Simulation summary

Formula	Symmetry	Case	Theory	Result
tetragonal Zn4CdTe4S	I-4, tetragonal	-	r2SCAN+rVV10	magnetic moment per atom 0.00 μB/atom
rhombohedral MgS	R3m, rhombohedral	valence-band holes	HSE06 + SOC	highest power factor normalised by the relaxation time at room temperature 13 ×10¹⁰ W/(m K² s); highest power factor normalised by the relaxation time at 900 K 54 ×10¹⁰ W/(m K² s)